Al₂O₆SiZn in Cmce, orthorhombic
functional: r2SCAN
total magnetic moment per formula unit: 0.00 μB

CsPd2Br5 in C2/c
functional: r2SCAN+rVV10
magnetic moment: 0.00 μB/formula unit

MoO₆W in R3, rhombohedral
functional: r2SCAN+U
net moment: 0.00 μB/formula unit

GdMoN₃ in Cmcm, orthorhombic
functional: r2SCAN
remark: another spin order may be lower
total spin moment: 7.0 μB per formula unit